r2SCAN run on Mg2AgAu3 (P4/mmm) finished: stiffness coefficient c11 = 110 GPa, stiffness coefficient c12 = 95.5 GPa, stiffness coefficient c13 = 98.8 GPa, stiffness coefficient c33 = 111 GPa, stiffness coefficient c44 = 56.5 GPa, stiffness coefficient c66 = 58.2 GPa
r2SCAN run on Ca6CuAg5 (Cmmm) finished: stiffness coefficient c11 = 62.7 GPa, stiffness coefficient c12 = 25.8 GPa, stiffness coefficient c13 = 32.0 GPa, stiffness coefficient c22 = 63.6 GPa, stiffness coefficient c23 = 31.8 GPa, stiffness coefficient c33 = 57.0 GPa
r2SCAN run on monoclinic Eu₂Pd₂In (C2/c) finished: stiffness coefficient c46 = 2.1 GPa
r2SCAN run on orthorhombic TaNb₁₂Sn₃ (Pmmm) finished: stiffness coefficient c44 = 55.8 GPa, stiffness coefficient c55 = 51.8 GPa, stiffness coefficient c66 = 61.7 GPa
r2SCAN+U run on triclinic Fe₅Ti₃O₁₂ (P1) finished: stiffness coefficient c45 = -0.9 GPa, stiffness coefficient c46 = 0.1 GPa, stiffness coefficient c56 = 5.1 GPa
r2SCAN run on monoclinic AgIn(SeO₄)₂ (C2/m) finished: stiffness coefficient c44 = 25.5 GPa, stiffness coefficient c55 = 16.5 GPa, stiffness coefficient c66 = 21.0 GPa, stiffness coefficient c15 = 15.7 GPa, stiffness coefficient c25 = 15.4 GPa, stiffness coefficient c35 = 13.5 GPa
r2SCAN+rVV10 run on trigonal As₂Te (P3̄m1) finished: stiffness coefficient c11 = 119 GPa, stiffness coefficient c12 = 32.7 GPa, stiffness coefficient c13 = 29.0 GPa, stiffness coefficient c33 = 31.8 GPa, stiffness coefficient c44 = 33.5 GPa, stiffness coefficient c14 = -19.4 GPa
r2SCAN run on Cd3(SeO3)2(SeO4) (P21) finished: stiffness coefficient c46 = 0.5 GPa
r2SCAN run on orthorhombic Tb₂Ni₃Si₅ (Ibam) finished: stiffness coefficient c44 = 99.9 GPa, stiffness coefficient c55 = 87.9 GPa, stiffness coefficient c66 = 109 GPa
r2SCAN run on cubic RhIrCuSi (F4̄3m) finished: stiffness coefficient c11 = 380 GPa, stiffness coefficient c12 = 213 GPa, stiffness coefficient c44 = 102 GPa
r2SCAN run on ZnAl2Se4 (Fd-3m) finished: stiffness coefficient c11 = 105 GPa, stiffness coefficient c12 = 61.1 GPa, stiffness coefficient c44 = 57.7 GPa
r2SCAN run on orthorhombic ZrPd₃Au₄ (Immm) finished: stiffness coefficient c44 = 43.1 GPa, stiffness coefficient c55 = 63.7 GPa, stiffness coefficient c66 = 77.8 GPa
r2SCAN run on tetragonal Pd₇Ge₂Bi (I4/mmm) finished: stiffness coefficient c11 = 193 GPa, stiffness coefficient c12 = 139 GPa, stiffness coefficient c13 = 115 GPa, stiffness coefficient c33 = 197 GPa, stiffness coefficient c44 = 39.6 GPa, stiffness coefficient c66 = 67.8 GPa
r2SCAN run on orthorhombic Sc₂OSe₂ (Ibam) finished: stiffness coefficient c44 = 26.9 GPa, stiffness coefficient c55 = 51.3 GPa, stiffness coefficient c66 = 38.5 GPa
r2SCAN run on rhombohedral Sr₆Mg₇ (R3̄m) finished: stiffness coefficient c11 = 40.6 GPa, stiffness coefficient c12 = 13.5 GPa, stiffness coefficient c13 = 11.8 GPa, stiffness coefficient c33 = 39.3 GPa, stiffness coefficient c44 = 8.5 GPa, stiffness coefficient c14 = 1.1 GPa
r2SCAN run on orthorhombic Cs₂V₂O₆·H₂O (Pbcm) finished: stiffness coefficient c44 = 7.8 GPa, stiffness coefficient c55 = 8.8 GPa, stiffness coefficient c66 = 13.9 GPa
r2SCAN run on Bi6Cr2O15 (Ccc2) finished: stiffness coefficient c44 = 14.9 GPa, stiffness coefficient c55 = 17.3 GPa, stiffness coefficient c66 = 26.5 GPa
r2SCAN run on ScPt2Ag (P4/mmm) finished: stiffness coefficient c11 = 240 GPa, stiffness coefficient c12 = 138 GPa, stiffness coefficient c13 = 140 GPa, stiffness coefficient c33 = 260 GPa, stiffness coefficient c44 = 85.3 GPa, stiffness coefficient c66 = 92.6 GPa
r2SCAN run on tetragonal YCr₄C₄ (I4/m) finished: stiffness coefficient c11 = 330 GPa, stiffness coefficient c12 = 115 GPa, stiffness coefficient c13 = 149 GPa, stiffness coefficient c33 = 307 GPa, stiffness coefficient c44 = 134 GPa, stiffness coefficient c66 = 99.4 GPa
r2SCAN run on triclinic Y₄(Te₄O₁₀)(SO₄)₄ (P1̄) finished: stiffness coefficient c24 = -1.9 GPa, stiffness coefficient c25 = -3.9 GPa, stiffness coefficient c26 = 13.2 GPa, stiffness coefficient c34 = -7.2 GPa, stiffness coefficient c35 = -3.2 GPa, stiffness coefficient c36 = 8.0 GPa
r2SCAN run on Mg2Tl (P-62m) finished: stiffness coefficient c11 = 70.2 GPa, stiffness coefficient c12 = 31.6 GPa, stiffness coefficient c13 = 36.0 GPa, stiffness coefficient c33 = 50.2 GPa, stiffness coefficient c44 = 14.8 GPa
r2SCAN run on triclinic SrAgF₆ (P1̄) finished: stiffness coefficient c45 = -4.9 GPa, stiffness coefficient c46 = -0.9 GPa, stiffness coefficient c56 = 12.8 GPa
r2SCAN run on cubic Co₈PdS₈ (Fm3̄m) finished: stiffness coefficient c11 = 171 GPa, stiffness coefficient c12 = 50.5 GPa, stiffness coefficient c44 = 49.0 GPa
r2SCAN run on hexagonal Sc₃Zr₃IrTe₂ (P6̄2m) finished: stiffness coefficient c11 = 162 GPa, stiffness coefficient c12 = 86.7 GPa, stiffness coefficient c13 = 58.6 GPa, stiffness coefficient c33 = 151 GPa, stiffness coefficient c44 = 64.1 GPa